Q: What does r²SCAN give for TaVMoC3 [P3m1]?
A: The volume of the conventional unit cell (6 atoms) is 60.97 Å³ and the volume per atom is 10.16 Å³.

Task: estimate the PET-OMAD-S (machine-learned potential) result for GeSi3 [P-4m2].
Answer: unit-cell volume (4 atoms) 82.39 Å³ and volume per atom 20.60 Å³